{"formula": "Ba3Si4P6", "sg": "P21/m", "case": "p-type conduction", "xc": "r²SCAN + spin-orbit coupling", "remark": "The undoped crystal's own electrons and holes change the coefficient by 10 μV/K or more up to 10¹⁹ per cm³ at 900 K, and the second set's often at heavier doping and lower temperature too. Those values hang on the gap, and on giving electrons and holes the same relaxation time. r2SCAN usually makes a gap too narrow. HSE06 gives these bands a gap of 1.08 eV", "maximum S²σ/τ at 300 K [×10¹⁰ W/(m K² s)]": 4.0, "maximum S²σ/τ at 600 K [×10¹⁰ W/(m K² s)]": 12, "maximum S²σ/τ at 900 K [×10¹⁰ W/(m K² s)]": 19}